DFT results

crystal & symmetry & system & functional & remark & result \\
\hline
tetragonal InRa$_2$O$_3$Br & P4/nmm & - & r2SCAN & - & energy spacing of the two uppermost valence bands 0.00 eV \\
K16LuBi7Cl40 & Cm & - & HSEsol & - & calculated band-gap energy (incl. SOC) 3.63 eV; crystallographic density D$_x$ 3.56 g/cm3; formation energy with respect to competing phases 0 meV per atom \\
double perovskite CoCa$_2$TeO$_6$ & - & neutral vacant O site (site 1 of 3), 40-atom cell, chemical potentials of the pure elements & PBEsol & - & formation energy 2.98 eV \\
tetragonal copper cadmium germanium selenide & - & - & AM05 & - & minimum optical phonon frequency ω$_{min}$ at the Γ point (imaginary modes negative) 45.88 cm⁻¹ \\
InAl7As8 & R3m & Ga substituting for Al (site 2 of 7), 1 in 21 & r2SCAN & - & a 4.049 Å; unit-cell parameter c 79.49 Å; average bond length at the dopant site (4 nearest neighbors) 2.471 Å; relative variation of the volume per atom -0.007 % \\
cubic sodium silicide (Na$_2$Si) & Fd-3m & - & r2SCAN & - & E$_{form}$ 0.04 eV/atom \\
orthorhombic Bi$_2$OSe$_2$ & Cmc2$_1$ & - & r²SCAN+rVV10 & - & vibrational free energy F$_{vib}$ at T = 50 K 26 meV per atom; vibrational free energy F$_{vib}$ at T = 100 K 19 meV per atom; vibrational free energy F$_{vib}$ at T = 200 K -7 meV per atom; vibrational free energy F$_{vib}$ at T = 298 K -44 meV per atom; vibrational free energy F$_{vib}$ at T = 600 K -200 meV per atom; vibrational free energy F$_{vib}$ at T = 1000 K -468 meV per atom \\
monoclinic lead cadmium tin sulfide (Pb$_6$CdSnS$_8$) & P2/m & neutral Sn self-interstitial, 32-atom cell, chemical potentials of the pure elements & rev-vdW-DF2 & doubtful: it includes the strain energy of another functional's geometry & formation energy 2.61 eV \\
Y4ScAg5 & P4/mmm & - & r2SCAN & - & E$_{form}$ -0.31 eV/atom \\
V$_2$O$_5$ (001)/PbTe (110) heterointerface & - & - & r²SCAN+rVV10 with HSE06 band edges & - & band offset VBM(V$_2$O$_5$) − VBM(PbTe) -2.72 eV; band offset CBM(V$_2$O$_5$) − CBM(PbTe) -0.276 eV \\
monoclinic manganese zirconium nitride (MnZr$_3$N$_5$) & C2/m & - & r2SCAN & - & calculated E$_g$ 0.00 eV \\
tetragonal zirconium aluminum nitride (ZrAlN$_2$) & I4$_1$/amd & fixed NbAlN$_2$ cell & SG4 & - & D(E) averaged from about 0.2 eV below to about 0.2 eV above E$_F$ 0.202 states/eV per atom \\
Cd2OSe & I-42d & N on O's site & r²SCAN with HSE06 band edges & - & unpaired electron count at charge 0 1; unpaired electron count at charge -1 0.00 \\
rhombohedral francium tin bromide (Fr$_6$SnBr$_8$) & R-3 & - & r²SCAN+rVV10 & - & calculated E$_g$ 3.70 eV \\
C3H5N9O3 & P21 & - & r²SCAN+rVV10 shifted to the HSE06 gap & - & refractive index n (λ → ∞) 1.73; electronic dielectric constant 2.98; refractive index n (λ = 589 nm) 1.76; double refraction at long wavelengths 0.147; optical anisotropy Δn (589 nm) 0.156; Abbe value 33 \\
monoclinic intermetallic ScHf$_3$Mn$_8$ & Cm & - & r2SCAN & - & Bader volume averaged over Sc sites 11.3 Å^3; Bader volume averaged over Hf sites 16.4 Å^3; Bader volume averaged over Mn sites 16.5 Å^3 \\
In3PtAu2 & P4/mmm & - & OFR2 & - & D(E) averaged from about 0.2 eV below to about 0.2 eV above E$_F$ 0.339 states/eV per atom \\
monoclinic iridium diphosphide (100) surface & P2$_1$/c & top layer P, then Ir, from the bulk band edges & HSE06 & - & surface ionization potential (IP) 5.60 eV \\
Sr2Ca3Ir2 & C2/m & - & HSE06 & - & elastic-constant Debye temperature T$_D$ 192.7 K \\
trigonal Cr$_3$TeBr$_7$ & P3m1 & - & r²SCAN+U+rVV10 & - & magnetic moment per atom 0.00 Bohr magnetons per atom \\
tetragonal praseodymium manganese germanide (PrMnGe) & P4/nmm & - & r2SCAN & 4f moments left out & magnetic moment per atom 0.00 Bohr magnetons per atom \\
CrO3 & Ama2 & holes & r²SCAN + SOC & - & S at carrier concentration 1e+18 cm⁻³ and T = 900 K 840 μV/K; S at carrier concentration 1e+19 cm⁻³ and T = 900 K 642 μV/K; S at carrier concentration 1e+20 cm⁻³ and T = 900 K 444 μV/K; S at carrier concentration 1e+21 cm⁻³ and T = 900 K 246 μV/K \\
orthorhombic uranium hafnium sulfide (UHfS$_4$) & Imma & - & r²SCAN+rVV10 & - & calculated E$_g$ (insulating spin channel) 1.89 eV \\
monoclinic GaSiSe$_3$ & C2/m & - & r²SCAN+rVV10 & - & E$_{form}$ -0.50 eV/atom \\